At the r2SCAN+rVV10 level, Ce4AsTe3 (I4/mmm, #139) shows a distance between the nearest cerium and arsenic atoms of 2.99 Å and a distance between the nearest cerium and tellurium atoms of 3.17 Å. At the HSE06 hybrid DFT level, a gallium dopant on a tin site (10-fold site) in Pd2AgSn4 (R-3m, #166) (1 in 16) shows an electronic density of states near the Fermi level (within about 0.4 eV) of 0.328 states/eV per atom. According to r2SCAN+rVV10, Rb3Sr2NpS6 (C2/m, #12) has an avg. Bader charge (Rb) of 0.80 e, an avg. Bader charge (Sr) of 1.52 e, an avg. Bader charge (Np) of 2.08 e and an avg. Bader charge (S) of -1.26 e. According to DD-RSH-CAM, Hf on Ba's site in tetragonal BaTiO3 (P4mm) (remark: further charges may be stable; By its imaginary polar vibration the perfect crystal would distort at 0 K, and these numbers are for the undistorted form) has a trap level E_t − E_v (2+/+) of 3.36 eV. According to r2SCANh, Li3Ta3OS2F12 (Cmcm, #63) has an ε_s of 5.5. At the r2SCAN meta-GGA level, FeIr2 (001) (Immm, #71) shows a surface energy of 2.70 J/m2. At the r2SCAN+SOC level, Pb7Ge4Si (P3m1) shows an electronic density of states near the Fermi level (within about 0.4 eV) of 0.336 states/eV per atom. At the r2SCAN meta-GGA level, Y2NiGa12 (P4/nbm, #125) shows a Ga 4p orbital occupancy per atom of 2.1 and a normalized first moment of the occupied Ga 4p projected density of states about E_F of -4.00 eV.